At the r²SCAN+D3(BJ) level, CS14 (R-3m) (at 4.5 GPa) (remark: without LO-TO splitting) shows a top zone-centre optical mode of 1553 1/cm. According to CAM-B3LYP, KNa2TlBrCl3 (Pm) (+1.5% biaxial strain in the (001) plane) (remark: without LO-TO splitting) has a top zone-centre optical mode of 161 1/cm. According to GGA-PBEsol, Ga2AlSb3 (I-4m2) (remark: without LO-TO splitting) has a top zone-centre optical mode of 328 1/cm. At the SevenNet-0 (machine-learned potential) level, Hg2CdSn2S5 (R3m) (remark: without LO-TO splitting) shows a top zone-centre optical mode of 236 1/cm.